First-principles data

r2SCAN with HSE06 band edges gives a Va_O center in monoclinic La3ONS2 (C2/m) (optimal growth conditions for forming the defect) (remark: further charges may be stable) an energy of formation for net charge +2 with the electron chemical potential at the VBM of -3.95 eV and an energy of formation for net charge +1 with the electron chemical potential at the VBM of -1.94 eV.
r2SCAN with HSE06 band edges predicts that a Zn_i center in orthorhombic BaZnF4 (Cmc21) (optimal growth conditions for forming the defect) (remark: further charges may be stable) has an energy of formation for net charge +2 with the electron chemical potential at the VBM of -7.45 eV, an energy of formation for net charge +1 with the electron chemical potential at the VBM of -1.64 eV and an energy of formation for net charge 0 with the electron chemical potential at the VBM of 2.91 eV.
r2SCAN+rVV10 with HSE06 band edges gives a Va_Se center in orthorhombic Ag2SnSe3 (Imm2) (Wyckoff 4d, x = 0, y = 0.17, z = 0.25, most favourable chemical potentials for this defect) (remark: further charges may be stable) an energy of formation for net charge 0 with the electron chemical potential at the VBM of 1.19 eV.
r2SCAN+rVV10 with HSE06 band edges gives a Pb_Ti center in monoclinic Pb2Ti3O8 (C2/m) (4h position, fractional coordinates 0, 0.26, 0.5, optimal growth conditions for forming this defect) (remark: further charges may be stable) an energy of formation for net charge 0 with the electron chemical potential at the VBM of 1.65 eV, an energy of formation for net charge -1 with the electron chemical potential at the VBM of 3.17 eV and an energy of formation for net charge -2 with the electron chemical potential at the VBM of 3.96 eV.